DFT results

Ga1 Nb1 O4 (space group F-43m, No. 216) by WC => volume of the conventional unit cell 600.7 Å³, number of formula units Z 4
inverse spinel Mg2SnO4 (space group Imma, No. 74) by DFT-r2SCAN => cell volume V (Z = 4) 323.1 Å³
SmIO5 (space group C2/c) by DFT-HSE06 => unit cell volume 398.7 Å³, number of formula units Z 4
Cd2 Hg1 S3 (space group Cmc21, No. 36) by r2SCAN+D3(BJ)-ATM+SOC => conventional cell volume (Z = 4) 604.8 Å³
InBi (space group P63/m) by r2SCAN+rVV10 => unit-cell volume 377.5 Å³, number of atoms in the cell 12, volume per atom 31.46 Å³
Mo1 O3 (space group C2, No. 5) by r2SCAN+U => volume of the conventional unit cell 659.0 Å³, number of atoms in the cell 48
Ga1 N4 Y3 (space group P-43m, No. 215) by PET-OMAD-S (machine-learned potential) => volume of the unit cell (Z = 1) 129.0 Å³
Al1 Li2 Rh1 (space group F-43m, No. 216) by DFT-r2SCAN => unit cell volume 211.5 Å³, number of formula units Z 4, volume per atom 13.22 Å³
As4 La2 Mn1 Ru3 (space group P-4m2, No. 115) by DFT-r2SCAN => unit cell volume 188.9 Å³, number of atoms in the cell 10
Ge2 In1 La2 (space group P4/mbm, No. 127) by DFT-r2SCAN => volume of the unit cell (Z = 2) 265.7 Å³
Mo2 S6 W1 (space group Cm, No. 8) by PBE+D3(BJ) => volume of the conventional unit cell (Z = 2) 310.2 Å³
Ti3Ni4Bi4 (space group I-42m) by DFT-PBEsol => volume of the unit cell (22 atoms) 422.9 Å³